Simulation summary

We ran r²SCAN+rVV10 shifted to the HSE06 gap on CdUO8Te2 (space group C2/m, monoclinic) and found that its long-wavelength index of refraction is 2.00, its high-frequency dielectric constant is 4.00, its real part of the complex refractive index at 589 nm is 2.04, its zero-frequency electronic birefringence Δn(0) is 0.194, its birefringence (λ = 589 nm) is 0.201 and its Abbe coefficient is 31.